At the r2SCAN meta-GGA level, NiU6 (I4/mcm, no. 140) shows a U 6d projected DOS at the Fermi level (states/eV per U atom) of 0.32, a U 5f projected DOS at the Fermi level (states/eV per U atom) of 1.59 and a Ni 3d projected DOS at the Fermi level (states/eV per Ni atom) of 0.39.
According to r2SCAN+U, NiAgCs2O4 (Amm2, no. 38) has a calculated density of 4.44 g/cm3 and an energy relative to competing phases of 21 meV/atom.